At the r²SCAN level, Cd2 Cu1 Sc1 Te4 in I4̄2m (using the CuCd₂GaTe₄ cell parameters) shows an elastic constant C33 of 64.90 GPa, an elastic constant C44 of 14.59 GPa, a Poisson's ratio (Hill average) of 0.411, a longitudinal speed of sound in a polycrystal of 3.531 km/s, a transverse speed of sound in a polycrystal of 1.370 km/s and an elastic Debye temperature of 147.0 K.
At the HSE level, Ag1 Cl6 Co1 Sc1 in P3̄1c shows a calculated band gap of 3.80 eV.
According to r²SCAN, Cu1 Ge1 P3 Si1 in Cm has a shear modulus of 61 GPa and a Young's modulus of 150 GPa.
According to r2SCAN with HSE06 band edges, F on S's site in CdGaPS in R3m (remark: further charges may be stable) has an emission width at 300 K (hole capture at charge -1) of 0.36 eV.
According to HSE, Cs1 Ge1 I6 Y1 in P312 has a calculated least direct gap of 3.78 eV, a calculated band gap with spin-orbit coupling of 3.58 eV and a calculated least direct gap with spin-orbit coupling of 3.58 eV.
According to PBEsol on HSE06 bands + spin-orbit coupling, In2 N4 Sc1 Y1 in P4mm (remark: doubtful) has an electron mobility at 300 K (mean over directions) of 142.2 cm²/(V s), an electron mobility at 300 K (in the basal plane) of 213.2 cm²/(V s), an electron mobility at 300 K (along c) of 0.001 cm²/(V s) and an electron mobility at 300 K (across the stress, on average) of 213.2 cm²/(V s).
According to HSE, In2CrWO8 in Cmmm has a sizes of the largest moments within atomic spheres (Cr) of 1.75 μB.
According to r²SCAN, Al6 Ir1 Rh5 in Cmmm has a mean Bader basin volume (Rh) of 21.1 Å³, a mean Bader basin volume (Ir) of 24.6 Å³ and a mean Bader basin volume (Al) of 4.8 Å³.
At the r2SCAN+rVV10 level, tetragonal TiSb₂(110)/zircon-type ZrSiO₄(110) (remark: this method failed a lab check: work of separation) shows a work of separation of 1.54 J/m².
According to HSE06 + spin-orbit coupling, electrons in Ge2 S1 Te1 in P2₁/m has a highest power factor over relaxation time (with a coefficient of at least 100 microvolt per K, 300 K) of 8.8 ×10¹⁰ W/(m K² s).
At the r²SCAN level, Al5 Co6 Si1 in Cmmm shows a highest mode slope of 3.0 cm-1/GPa, a highest mode Gruneisen parameter of 1.32, a least Gruneisen parameter of modes from 50 cm-1 of 1.32 and a bulk modulus of 192 GPa.
At the r²SCAN level, N3 Nb1 Sr2 in C2/c shows a hole mass (at 8° from [10−1]) of 0.30 m_e, a hole mass (along b) of 1.7 m_e and a hole mass (at 28° from [101]) of 2.1 m_e.
At the HSE level, Ca1 F8 Li1 Pa1 in I4̄ shows a calculated least direct gap of 6.50 eV, a calculated band gap with spin-orbit coupling of 6.13 eV and a calculated least direct gap with spin-orbit coupling of 6.14 eV.
At the r²SCAN level, Cu1 Pd1 Pt1 Zn1 in F4̄3m shows a plasma frequency of 5.96 eV, a rms Fermi velocity of 10.5 ×10⁵ m/s and a resistivity times mean free path of 14.7 ×10⁻¹⁶ Ω m².
At the r²SCAN level, Cr4 Mo3 V2 in P3̄m1 shows a resistivity times mean free path along worst axis of 16.4 ×10⁻¹⁶ Ω m².
According to r2SCAN+rVV10, Ba3LaO4 in C2/m has an energy of formation of -2.94 eV per atom.